Calculated properties

crystal; symmetry; method; result
NiAgCu2; I-4m2; EAM (force field); unit-cell volume (8 atoms) 106.5 Å³
Zn3AsCl3; Pm, monoclinic; DFT (PBEsol); "volume of the conventional unit cell 175.2 Å³; number of formula units Z 1"
SnSiN2; P-6m2, hexagonal; rev-vdW-DF2; "unit cell volume 58.19 Å³; number of formula units Z 1"
MgPSe3; R-3, rhombohedral; r2SCAN+D3(BJ); volume of the unit cell (hexagonal axes, 30 atoms) 708.9 Å³
lithium zinc germanate (Li2ZnGeO4); Pc, monoclinic; DFT (r2SCAN); volume of the conventional unit cell (16 atoms) 172.5 Å³
BaTe2O6; Cmcm, orthorhombic; DFT (r2SCAN); unit cell volume (Z = 4) 528.5 Å³
SrCaCu; P21/m; DFT (r2SCAN); "unit cell volume 206.7 Å³; number of formula units Z 2"
Sb2S2Te; I4/mmm, tetragonal; DFT (r2SCAN); "unit-cell volume 256.6 Å³; number of atoms in the cell 10"
wurtzite gallium arsenide; P63mc, hexagonal; DFT (PBE); "unit cell volume 96.01 Å³; number of formula units Z 2"
antiperovskite Ca3SnO; Pm-3m; DFT (LDA); unit cell volume (Z = 1) 104.2 Å³
Pt2Ag3Au3; Fmmm; hybrid DFT (HSE06); "unit cell volume 538.8 Å³; number of atoms in the cell 32"
TiNiSb; F-43m; LAK; "unit-cell volume (Z = 4) 216.5 Å³; volume per atom 18.04 Å³"
Ir12FeCr3; P4/mmm, tetragonal; DFT (r2SCAN); volume of the unit cell (Z = 1) 220.6 Å³
SnCdMg2Se4; Pmm2, orthorhombic; DFT (r2SCAN); "unit cell volume 183.6 Å³; number of formula units Z 1"
MoHf4; R-3m, rhombohedral; DFT (r2SCAN); "volume of the conventional unit cell (hexagonal axes) 308.8 Å³; number of formula units Z 3"
stolzite (PWO); -; vdW-DF-cx; unit-cell volume (24 atoms) 358.3 Å³
Nb6TaC7; P-6m2, hexagonal; PET-MAD-S 1.6 (machine-learned potential); "unit cell volume (14 atoms) 163.2 Å³; volume per atom 11.66 Å³"
Ta2CdZn3N6; C2, monoclinic; DFT (PBEsol); "unit cell volume (24 atoms) 285.5 Å³; volume per atom 11.89 Å³"
InAuBaAs2; P3m1, trigonal; DFT (PBEsol); conventional cell volume (Z = 1) 135.4 Å³
Ra2FrSbBr2; P-3m1, trigonal; r2SCAN+rVV10; cell volume (Z = 1) 281.1 Å³
Ba2Ni3O8; C2/m; DFT (PBEsol); "unit-cell volume 336.5 Å³; number of formula units Z 2"
ZnO; R3m; DFT (PBEsol); "volume of the conventional unit cell (hexagonal axes) 212.1 Å³; number of atoms in the cell 18; volume per atom 11.79 Å³"
UOs2; P63/mmc; DFT (r2SCAN); "volume of the conventional unit cell 212.3 Å³; number of formula units Z 4"
Na2ClF; P4/mmm, tetragonal; MACE-MPA-0 (machine-learned potential); unit cell volume (4 atoms) 76.56 Å³
Tl2GaIn2Sb5; Imm2, orthorhombic; DFT (PBE); "volume of the unit cell 722.0 Å³; number of atoms in the cell 20"
Be4PoSe3; Pmm2; r2SCAN+rVV10; "unit-cell volume 150.9 Å³; number of formula units Z 1; volume per atom 18.86 Å³"
Nb3VN4; P-6m2; SevenNet-l3i5 (machine-learned potential); "volume of the conventional unit cell 83.73 Å³; number of formula units Z 1"
Be2Ni3; P4/mmm, tetragonal; DFT (r2SCAN); "cell volume 180.8 Å³; number of atoms in the cell 20; volume per atom 9.040 Å³"
SnI3; C2/m, monoclinic; rVV10; "unit-cell volume 744.3 Å³; number of formula units Z 4"
Li2Ba3Cd2S6; R-3m; r2SCAN+rVV10; "unit-cell volume (hexagonal axes) 1015 Å³; number of formula units Z 3"
Ti3GaO6; P1, triclinic; r2SCAN+U; unit cell volume (20 atoms) 244.6 Å³
InPd5Zr; P4/mmm, tetragonal; hybrid DFT (HSE06); "conventional cell volume 121.3 Å³; number of atoms in the cell 7"